Computed values

PBEsol predicts that orthorhombic LaLuCo<sub>2</sub>Si<sub>2</sub> (lanthanum lutetium cobalt silicide) in #74 has a lowest optical phonon at the zone centre (negative if imaginary) of 89.58 cm⁻¹.
r2SCAN predicts that tetragonal HfZrBi intermetallic in #139 has a lowest optical phonon at the zone centre (negative if imaginary) of 50.80 cm⁻¹.